Ag3 Na1 S4 Zr1 in P-43m, no. 215 was studied in DFT-PBEsol, where its directionally averaged hole effective mass (harmonic mean) equals 0.714 m_e, its Voigt–Reuss–Hill shear modulus equals 14.57 GPa, its isotropic Young's modulus in the Voigt–Reuss–Hill (VRH) scheme equals 38.94 GPa, its C11 equals 72.23 GPa, its C12 equals 23.34 GPa and its C44 equals 10.16 GPa. Within DFT-PBEsol, an As substitutional on Sn (As_{Sn}) in O2 Sc1 Sn1 in R-3m, no. 166 (on 1 of 7 sublattice sites) is found to have a substitutional energy of 0.75 eV. Within DFT-r2SCAN, Li2 O6 Pu1 Sc1 in R3, no. 146 is found to have a m_n* parallel to the (001) plane of 12 m_e and an electron m* (∥ c) of 12 m_e. magnesium fluorotitanate in C2/m, no. 12 was studied in RPA@r²SCAN (remark: doubtful: it includes the strain energy of another functional's geometry), where its E_f equals -3.60 eV per atom. Within DFT-PBEsol, Ac4SeS3Cl4 in P-43m is found to have a total (electronic + ionic) dielectric constant of 12.4. Within DFT-HSE06, a Mg–vacancy defect pair (Mg_{Ga}–Va_{P}) in 3C-gallium monophosphide is found to have a metastable double donor level (2+/+) above E_v of 0.41 eV, a metastable double donor level (2+/+) below E_c of 1.82 eV, a metastable donor level (+/0) above E_v of 0.18 eV and a metastable donor level (+/0) below E_c of 2.05 eV. Ti3Mo2Co in P4/mmm was studied in PET-OMat-S (machine-learned potential), where its cell volume per atom equals 14.9 Å³/atom. Pmmn Ag3Sn(100) on P21/c Sr2B2O5(100) was studied in r²SCAN+rVV10, where its shortest interatomic distance across the interface equals 2.36 Å and its dipole potential step across the interface equals 2.11 eV.